DFT results

HSE06 with spin–orbit coupling run on tetragonal BiInNi2Zr2 in I-42d, mobile holes (h⁺) finished: maximum S²σ/τ at 300 K = 16 ×10¹⁰ W/(m K² s), maximum S²σ/τ at 600 K = 38 ×10¹⁰ W/(m K² s), maximum S²σ/τ at 900 K = 54 ×10¹⁰ W/(m K² s)
vdW-DF-cx run on orthorhombic Cs3NaTe4 in Immm (remark: doubtful: it includes the strain energy of another functional's geometry) finished: enthalpy of formation = -0.9 eV per atom
r²SCAN run on monoclinic Ga2NbPt2Ta in Pm finished: E_hull = 0.0 meV/atom, cohesion energy = 5.95 eV per atom, D_calc = 12.21 g cm⁻³, E_form (SOC) = -0.717 eV per atom
r2SCAN with spin–orbit coupling run on beta-germanium disulfide in P21/c, mobile holes (h⁺) finished: maximum S²σ/τ at 300 K = 7.2 ×10¹⁰ W/(m K² s)
LDA (VWN) run on andalusite (Al2O5Si), under +5.4% shear between [100] and [001] finished: theoretical VBM–CBM gap = 4.9 eV [lab value: unstrained Al2O5Si (andalusite, Pnnm): band gap = 9.2 eV (300 K, normal-incidence specular reflectance)]
r²SCAN run on monoclinic CdS2SeZn2 in Cc finished: enthalpy of formation = -0.9 eV per atom
HSE06 run on RbTbSe2 in R-3m, (10-11) surface, ending in half a plane of Rb over Se, from the bulk band edges (remark: 4f levels left out) finished: surface ionization energy = 4.7 eV
r²SCAN run on orthorhombic Cu3Sn in Cmcm finished: phonon free energy F_ph(50 K) = 24 meV/atom, phonon free energy F_ph(100 K) = 19 meV/atom, phonon free energy F_ph(200 K) = -4 meV/atom, phonon free energy F_ph(298 K) = -38 meV/atom, phonon free energy F_ph(600 K) = -188 meV/atom, phonon free energy F_ph(1000 K) = -446 meV/atom